Calculated properties

| crystal | functional | remark | computed electronic band gap ignoring tail states [eV] |
|---|---|---|---|
| a-As0.5Te0.5 | HSE06 hybrid DFT | a learned potential made the glass | 1.424 |
| a-Ge0.32Si0.07Se0.61 | HSE06 hybrid DFT | a learned potential made the glass | 2.151 |
| amorphous Ge33Sb13S42.1Se11.9 | HSE06 hybrid DFT | a learned potential made the glass | 2.129 |
| a-Ge0.17Si0.2As0.05Te0.58 | HSE06 hybrid DFT | a learned potential made the glass | 1.542 |